Calculations on trigonal elemental selenium with r2SCAN+rVV10 yield a unit cell volume (3 atoms) of 80.73 Å³.

With r2SCAN, we obtain for LaAgSn2 (Cmcm) a cell volume V of 427.4 Å³ and a number of atoms in the cell of 16.

With r2SCAN, we obtain for ScNbCoRu (P4mm) a volume of the unit cell of 62.72 Å³ and a number of atoms in the cell of 4.

Calculations on Ti2SiGe3 (C2) with MACE-MPA-0 (machine-learned potential) yield a cell volume V of 186.5 Å³, a number of formula units Z of 2 and a volume per atom of 15.54 Å³.

Calculations on moganite (silicon(IV) oxide) with PBEsol yield a cell volume (36 atoms) of 469.1 Å³ and a volume per atom of 13.03 Å³.

With PET-OMat-S (machine-learned potential), we obtain for Ti5In2Bi (I4/mmm) a unit cell volume of 305.2 Å³ and a number of atoms in the cell of 16.

With PBE, we obtain for AlBP2 (Cm) a unit cell volume of 281.5 Å³ and a number of atoms in the cell of 16.

Calculations on KNbO3 (R-3) with r2SCAN+D3(BJ)-ATM yield a unit cell volume (hexagonal axes) of 451.1 Å³ and a number of formula units Z of 6.